Calculated properties

At the r2SCAN+rVV10 level, C14H18Cl2N6O6Pd (space group P-1) shows an elastic stiffness C11 of 30.0 GPa, an elastic stiffness C12 of 9.7 GPa, an elastic stiffness C13 of 4.3 GPa, an elastic stiffness C22 of 24.7 GPa, an elastic stiffness C23 of 6.4 GPa and an elastic stiffness C33 of 25.3 GPa.

At the Boltzmann equation in r2SCAN, with Pb's mass set to 118.7 level, Ag3Pb2Ge3As6 (space group I-43m, cubic) (temperature: 300, mass of: Pb, mass: 118.7) shows a r²SCAN BTE mode-averaged phonon linewidth normalized by frequency at 300 K with mass substitution on one element of 2.22 %.

At the r2SCAN+U level, RaY2CoO5 (space group Immm, orthorhombic) shows an electron band mass of 0.78 m_0.

At the DFT-r2SCAN level, Gd2AlGe2(0 0 1) (space group C2/c, monoclinic) (top layer a half-occupied layer of Al, then Gd) shows a specific surface energy of 1.3 J/m2.